When Ba2FN (space group R-3m) ((0001) biaxial strain, ε = +1.6%) is calculated with r2SCAN, the frequency of the lowest Γ-point optical mode (negative values denote imaginary frequencies) is 43.77 1/cm.
When strontium oxide (SrO) (space group P6_3/mmc) is calculated with r2SCAN, the CBM effective mass is 0.72 m_e. Experimentally, SrO (Fm-3m) has an electron mass of 0.77 m_e (polaron, Hall mobility).
We ran HSE06 on the (101) surface of Zn2SnSiAs4 (space group I-4) (ending in As over Zn, from the bulk band edges) and found that its surface IP is 5.04 eV.
When mercury thallium lead bromide (HgTl2PbBr4) (space group C2/m) ((100) biaxial strain, ε = -0.5%) is calculated with SevenNet-l3i5 (machine-learned potential) (remark: doubtful: it relaxed to a cell whose proportions differ from the given one's by over 8%), the atomic volume is 38.6 Å3/atom.
When the Zr-Ti-Ir compound Zr2Ti3Ir (space group R-3m) is calculated with MACE-MPA-0 (machine-learned potential), the C44 is 49.74 GPa, the Poisson's ratio (Hill) is 0.327, the longitudinal sound velocity vl (polycrystalline) is 5.090 km/s, the transverse wave speed cT in a polycrystalline solid is 2.579 km/s and the θD from the mean sound velocity is 325.9 K.
We ran r2SCAN on the Ti-Cu-In compound TiCu9In2 (space group R-3m) and found that its formation energy is 0.01 eV per atom.
We ran r2SCAN+U on rubidium strontium neptunium bromide (RbSrNpBr6) (space group P-31c) and found that its main component Vzz of the EFG tensor at Rb is 0.182 ×10²¹ V/m², its EFG asymmetry parameter η at the Rb site is 0.00, its Rb quadrupolar coupling constant CQ (absolute value) is 0.587 MHz, its highest zero-field quadrupole resonance frequency of the Rb nuclei is 0.293 MHz, its main component Vzz of the EFG tensor at Sr is 1.50 ×10²¹ V/m² and its EFG asymmetry parameter η at the Sr site is 0.00.
When O4SeSn (space group Ima2) is calculated with r2SCAN, the √⟨u_a²⟩ of Sn at 298 K is 0.070 angstrom, the rms displacement of Sn along the b axis at 298 K is 0.083 angstrom, the √⟨u_c²⟩ of Sn at 298 K is 0.071 angstrom, the √⟨u_a²⟩ of Se at 298 K is 0.088 angstrom, the rms displacement of Se along the b axis at 298 K is 0.082 angstrom and the √⟨u_c²⟩ of Se at 298 K is 0.088 angstrom.